HSE06 hybrid DFT predicts that Sc$_\text{Zr}$-N$_\text{O}$ in monoclinic ZrO$_2$ (remark: N_O–Sc_Zr(+4) may not be converged; the host may rearrange around Sc_Zr(+1)) has a complex binding energy (Fermi level at the host's own trapped hole's level, energy cost of separating the pair) of 0.88 eV. HSE06 hybrid DFT predicts that F on O's site next to a vacancy of Y in cubic Y2O3 in Ia-3 (remark: the host may rearrange around F_O–v_Y(+2); the host may rearrange around v_Y(+1)) has a complex binding energy ((F$_\text{O}$-v$_\text{Y}$)$^{2+}$ formed from F$_\text{O}^{+}$ + v$_\text{Y}^{+}$, energy cost of separating the pair) of 0.70 eV. HSE06 hybrid DFT predicts that P on C's site next to S on C's site in C in Fd-3m (remark: P_C–S_C(+3) may not be converged) has a complex binding energy (Fermi energy at the valence band edge, energy cost of separating the pair) of -3.30 eV. r2SCAN meta-GGA predicts that Zn$_\text{In}$-Si$_\text{In}$ in cubic In$_2$O$_3$ (remark: the host may rearrange around Si_In–Zn_In(+2); the host may rearrange around Zn_In(+1)) has a complex binding energy ((Si$_\text{In}$-Zn$_\text{In}$)$^{2+}$ formed from Si$_\text{In}^{+}$ + Zn$_\text{In}^{+}$, energy cost of separating the pair) of 0.12 eV.